Calculations on trigonal Ga1 Hg1 I1 Te1 (P3m1) with MACE-MPA-0+D3(BJ) (machine-learned potential) yield a unit cell volume of 130.1 Å³, a number of formula units Z of 1 and a volume per atom of 32.53 Å³.
Calculations on monoclinic Au2 Ni3 Sn2 (C2/m) with PET-OMat-S (machine-learned potential) yield a unit cell volume (14 atoms) of 243.1 Å³ and a volume per atom of 17.36 Å³.
Calculations on CrB-type niobium monoboride with LDA yield a unit cell volume (8 atoms) of 88.24 Å³.
With r2SCAN, we obtain for tetragonal N2 Ni1 Th1 (P-42<sub>1</sub>m) a unit cell volume (8 atoms) of 102.9 Å³ and a volume per atom of 12.86 Å³.
Calculations on orthorhombic Ag4 Ca1 Mg1 S8 Si2 (Amm2) with PET-OMat-S (machine-learned potential) yield a unit cell volume (Z = 2) of 732.6 Å³.
With PBEsol, we obtain for rhombohedral Au1 O2 Sc1 (R-3m) a unit cell volume (hexagonal axes) of 163.2 Å³ and a number of formula units Z of 3.
Calculations on hexagonal Ba1 Be1 Si1 (P6<sub>3</sub>/mmc) with r2SCAN+rVV10 yield a unit cell volume (6 atoms) of 144.9 Å³.
Calculations on LuNi4BeSb (F-43m) with r2SCAN yield a unit cell volume of 425.6 Å³ and a number of formula units Z of 4.
Calculations on CuAgZnAl (P4mm) with r2SCAN yield a unit cell volume (Z = 1) of 56.88 Å³.
Calculations on Pd8InGa2 (Immm) with PET-OMAD-S (machine-learned potential) yield a unit cell volume of 335.3 Å³ and a number of atoms in the cell of 22.
With PBEsol, we obtain for Cu2AgVTe4 (P-42m) a unit cell volume of 210.8 Å³ and a number of atoms in the cell of 8.
Calculations on B2 TiRu with PBEsol yield a unit cell volume (Z = 1) of 28.27 Å³.
Calculations on trigonal Cd7 Mg1 O8 (P3m1) with SevenNet-0 (machine-learned potential) yield a unit cell volume of 263.0 Å³ and a number of formula units Z of 1.
Calculations on tetragonal Ta1 W7 (P4/mmm) with r2SCAN yield a unit cell volume (Z = 1) of 129.0 Å³.
Calculations on trigonal Al1 Ga1 Sb2 (P3m1) with PET-OMAD-S+D3(BJ) (machine-learned potential) yield a unit cell volume of 111.3 Å³ and a number of formula units Z of 1.
With r2SCAN, we obtain for rock-salt vanadium monoxide (Fm-3m) a unit cell volume of 77.92 Å³ and a number of atoms in the cell of 8.
Calculations on tetragonal Cu3 Sb1 Sn2 (P4/mmm) with AM05 yield a unit cell volume of 108.8 Å³ and a number of atoms in the cell of 6.
With PET-OMAD-S+D3(BJ) (machine-learned potential), we obtain for orthorhombic Na3 S2 Sb1 Se2 (Fmm2) a unit cell volume (Z = 4) of 712.0 Å³.
Calculations on tetragonal Al2 Se1 Si1 (I-42d) with r2SCAN+rVV10 yield a unit cell volume (16 atoms) of 372.2 Å³ and a volume per atom of 23.26 Å³.
Calculations on tetragonal Ru1 Ta5 (P4/mmm) with OFR2 yield a unit cell volume of 101.8 Å³ and a number of formula units Z of 1.
Calculations on monoclinic C1 Ge1 Si4 (Cm) with r2SCAN+SOC yield a unit cell volume (Z = 2) of 205.7 Å³ and a volume per atom of 17.14 Å³.
Calculations on Pd5Sn (Cmmm) with LAK yield a unit cell volume of 203.3 Å³ and a number of formula units Z of 2.
With PBEsol, we obtain for moganite (SiO2) (C2/c) a unit cell volume of 468.8 Å³, a number of atoms in the cell of 36 and a volume per atom of 13.02 Å³.
With r2SCAN, we obtain for tetragonal Ca1 Fe4 Si4 Zr1 (P4/mmm) a unit cell volume (Z = 1) of 149.9 Å³ and a volume per atom of 14.99 Å³.